Experiment gives PbTiO3 (P4mm) a = 3.904, c = 4.15 Å (tetragonal perovskite, 298 K).
Q: What does r2SCAN meta-GGA give for macedonite (PbTiO3) (remark: doubtful: two programs disagree under PBEsol)?
A: The c lattice constant is 4.358 Å.

Experimentally, unstrained WAl5 (δ, hexagonal MoAl5-type) has a density of 5.71 g/cm³ (X-ray).
Task: estimate the r2SCAN meta-GGA result for WAl5 in R32 (+2% (10-10) biaxial strain).
Answer: c lattice constant 13.39 Å, density 5.668 g/cm³, mean nearest-neighbour distance 2.745 Å, minimum first-shell distance around W 2.752 Å, largest W–ligand distance in the first coordination shell 2.867 Å and relative change in the (10-10) interplanar spacing -1.044 %

Q: What does r2SCAN meta-GGA give for S substituting for O in rhombohedral KNbO3 in R3m (1 in 21)?
A: The c lattice constant is 7.097 Å, the mean dopant–neighbour distance over the 2 closest atoms is 2.407 Å and the relative change in volume per atom is 4.810 %.

Q: What does r2SCAN meta-GGA give for Li2S in Pnma (-0.5% biaxial strain in the (100) plane) (remark: doubtful: two programs disagree under PBEsol)?
A: The c lattice constant is 7.187 Å and the mean nearest-neighbour distance is 2.416 Å.

Q: What does HSE06+D3 give for Sc2CF2 in P-3m1 (remark: doubtful: two programs disagree under rVV10)?
A: The c lattice constant is 6.768 Å.

Task: estimate the r2SCAN meta-GGA result for MoBiF6 in R-3.
Answer: c lattice constant 15.50 Å

Q: What does r2SCAN meta-GGA give for ZrTaRu2 in P4/mmm (uniaxial [100] strain of -1.2%)?
A: The c lattice constant is 6.681 Å, the density is 11.98 g/cm³, the mean nearest-neighbour distance is 2.744 Å, the minimum first-shell distance around Ru is 2.711 Å, the largest Ru–ligand distance in the first coordination shell is 3.566 Å and the ⟨ε⊥⟩ is 0.367 %.

Task: estimate the HSE06 hybrid DFT result for Sr4Zr3O10 in I4/mmm (+1% uniaxial strain along [100]).
Answer: c lattice constant 29.14 Å, density 5.181 g/cm³, mean nearest-neighbour distance 2.205 Å, minimum first-shell distance around Zr 2.061 Å, largest Zr–ligand distance in the first coordination shell 2.095 Å and ⟨ε⊥⟩ -0.194 %

As measured, unstrained ZrO2 (tetragonal, P42/nmc) has a = 3.653, c = 5.293 Å (phase stable at 1170-2370 C) and a density of 6.1 g/cm³ (theoretical density).
Task: estimate the r2SCAN meta-GGA result for tetragonal ZrO2 (+2% (100) biaxial strain).
Answer: c lattice constant 5.330 Å, density 5.885 g/cm³, mean nearest-neighbour distance 2.068 Å, minimum first-shell distance around Zr 2.056 Å, largest Zr–ligand distance in the first coordination shell 2.090 Å and relative change in the (100) interplanar spacing -1.495 %